DFT results

| crystal | space group | system | functional | remark | energy of defect formation with the Fermi level at the gap centre [eV] |
|---|---|---|---|---|---|
| tetragonal ZnP$_{4}$ | P4$_{1}$2$_{1}$2, #92 | $\mathrm{Si_{P}}$, Wyckoff site 8b, x = 0.07, y = 0.68, z = 0.8, growth conditions minimizing the defect formation energy | r2SCAN with HSE06 band edges | - | 0.79 |
| monoclinic Y$_{2}$OS$_{2}$ | P2$_{1}$/c, #14 | $\mathrm{v_{S}}$, 4e site at (0.42, 0.22, 0.47), most favorable growth conditions for the defect | r2SCAN with HSE06 band edges | further charges may be stable | 0.53 |
| orthorhombic AgVO$_{3}$·H$_{2}$O | Pnma, #62 | $\mathrm{N_{O}}$, Wyckoff position 4c at (0.12, 0.25, 0.95), growth conditions giving the defect its lowest formation energy | r2SCAN+rVV10 with HSE06 band edges | - | 3.43 |
| scheelite WCaO$_{4}$ | - | $\mathrm{v_{O}}$, in the growth limit that most favours this defect | r2SCAN with HSE06 band edges | further charges may be stable | 1.41 |
| tetragonal SnTiO$_{4}$ | I4$_{1}$md, #109 | $\mathrm{N_{O}}$, Wyckoff site 8b, x = 0, y = 0.2, z = 0.24, growth conditions minimizing the defect formation energy | r2SCAN with HSE06 band edges | - | 2.89 |
| trigonal Mg$_{2}$BaSb$_{2}$ | P$\bar{3}$m1, #164 | $\mathrm{Mg_{i}}$, in the growth limit that most favours this defect | r2SCAN+rVV10 with HSE06 band edges | further charges may be stable | 0.59 |
| orthorhombic Na$_{2}$LuMoO$_{8}$P | Ibca, #73 | $\mathrm{Zr_{Lu}}$, in the growth limit that most favours this defect | r2SCAN with HSE06 band edges | further charges may be stable | -0.71 |
| monoclinic LaAs$_{2}$ | Cc, #9 | $\mathrm{H_{i}}$, in the growth limit that most favours this defect | r2SCAN with HSE06 band edges | - | 1.21 |
| InSiSe3 | C2/m | Br on Se's site, site 4i at 0.31 0 0.39, in the growth that favours it most | r2SCAN+rVV10 with HSE06 band edges | - | 0.72 |
| TbPO4 | I41/amd | O vacancy, in the growth that favours it most | r2SCAN with HSE06 band edges | further charges may be stable | 1.27 |
| cubic PaRbS$_{3}$ | Pm$\bar{3}$m, #221 | $\mathrm{Cl_{S}}$, in the growth limit that most favours this defect | r2SCAN+rVV10 with HSE06 band edges | - | 0.50 |
| orthorhombic Rh$_{2}$BaGe$_{4}$S$_{6}$ | Pbca, #61 | $\mathrm{Br_{S}}$, Wyckoff position 8c at (0.0, 0.55, 0.0), growth conditions giving the defect its lowest formation energy | r2SCAN with HSE06 band edges | - | 0.89 |
| triclinic ordered SrZr$_{0.75}$Ti$_{0.25}$O$_{3}$ | P$\bar{1}$, #2 | $\mathrm{Zr_{Ti}}$, in the growth limit that most favours this defect | r2SCAN with HSE06 band edges | further charges may be stable; Its formation energy is below zero at every Fermi level, so either the crystal takes up this defect in bulk, or a competing phase that would limit it isn't listed | -0.26 |
| orthorhombic Cd$_{3}$SeS$_{2}$ | Fdd2, #43 | $\mathrm{S_{Se}}$, in the growth limit that most favours this defect | r2SCAN+rVV10 with HSE06 band edges | - | -0.02 |
| Al2AsP | P-4m2 | Al vacancy, in the growth that favours it most | r2SCAN with HSE06 band edges | further charges may be stable | 3.57 |
| tetragonal ordered In$_{0.5}$Ga$_{0.5}$N | I$\bar{4}$2d, #122 | $\mathrm{v_{N}}$, host decomposition products as atomic reservoirs | r2SCAN with HSE06 band edges | further charges may be stable | 0.92 |